Formula, Space group, Theory, Remark, Formation energy [eV atom⁻¹]
Ir-Pd-Pt compound IrPdPt, "C2/m, no. 12", r²SCAN, -, 0.1
Sc3Zr2Co2, C2/m, GGA-PBEsol, -, -0.2
magnesium thallium arsenide MgTlAs, "P4/nmm, no. 129", PET-OMAD-S (machine-learned potential), -, -0.3
Ta-Pt-Al compound TaPtAl, "F-43m, no. 216", MS2, doubtful: it includes the strain energy of another functional's geometry, -0.6
Sc-Mg-Rh-Ir compound Sc4MgRhIr2, "R-3m, no. 166", r²SCAN, -, -0.9
RbTl2GaF6, P21/c, r²SCAN, -, -2.6
vanadium tungsten carbide V2WC3, "P63/mmc, no. 194", GGA-PBEsol, -, -0.4
calcium iridium ruthenium silicide CaIrRuSi2, "I-4m2, no. 119", LDA, doubtful: it includes the strain energy of another functional's geometry, -0.9
rhodium boride Rh3B2, "Fdd2, no. 43", r²SCAN, -, -0.3
La2Si3O9, "P63/m, no. 176", PBE0, -, -3.3
silver gold indium telluride AgAuIn2Te4, "I-4, no. 82", GGA-PBEsol, -, -0.2
PaTcSiH2, "Cmcm, no. 63", r²SCAN, -, -0.5
gold silver fluoride AuAgF6, "R-3, no. 148", r²SCAN, -, -1.2
Ca2Ag4Ga3Sn, P-4m2, r²SCAN, -, -0.3
TlSrPuCl6, P-31c, r2SCAN+U, -, -2.3
calcium gold fluoride CaAu2F12, "P-4m2, no. 115", r2SCAN+rVV10, -, -1.7
strontium copper iron oxide Sr10CuFe4O20, "I4/m, no. 87", r2SCAN+U, -, -2.4
Pt-Cu compound PtCu6, "R-3m, no. 166", r²SCAN, -, 0.0
hafnium zirconium titanium nitride HfZr2TiN4, "P-6m2, no. 187", r²SCAN, -, -1.8
Zn2Sn2AsP3, "C2, no. 5", r²SCAN, -, -0.3
Nb2CSb MAX phase, -, WC, doubtful: it includes the strain energy of another functional's geometry, -0.5
neodymium nickel oxide Nd2NiO4, "P42/ncm, no. 138", r2SCAN+U, -, -3.0
Sr-Pt-Au-Zn compound SrPtAuZn, "R3m, no. 160", HSE, -, -0.7
lithium palladium hafnium oxide Li4PdHfO6, "C2, no. 5", r²SCAN, -, -2.2